Simulation summary

Fe7Ni3 [C2/m]; DFT-r2SCAN; degree of elongation of the equilibrium particle shape: 1.036; flatness of the equilibrium crystal habit: 1.01; average surface energy of the equilibrium crystal shape: 2.38 J/m²; E_f of a 5 nm nanoparticle: 0.180 eV/atom; sphericity of the Wulff shape: 0.95
Li2Si15SnY14 [Pmm2]; DFT-r2SCAN (remark: with most of the surface rearranged); degree of elongation of the equilibrium particle shape: 1.12; flatness of the equilibrium crystal habit: 13.14; Wulff area fraction of the main facet family: 87 %; average surface energy of the equilibrium crystal shape: 0.21 J/m²; sphericity of the Wulff shape: 0.37
CaNb3O6 [Immm]; DFT-r2SCAN; degree of elongation of the equilibrium particle shape: 1.57; flatness of the equilibrium crystal habit: 1.416; Wulff area fraction of the main facet family: 71 %; average surface energy of the equilibrium crystal shape: 0.86 J/m²; E_f of a 5 nm nanoparticle: -2.786 eV/atom; sphericity of the Wulff shape: 0.82
Ge2LuRh [Immm]; r²SCAN+rVV10; degree of elongation of the equilibrium particle shape: 1.13; flatness of the equilibrium crystal habit: 1.07; Wulff area fraction of the main facet family: 20 %; average surface energy of the equilibrium crystal shape: 1.58 J/m²; E_f of a 5 nm nanoparticle: -0.609 eV/atom; sphericity of the Wulff shape: 0.95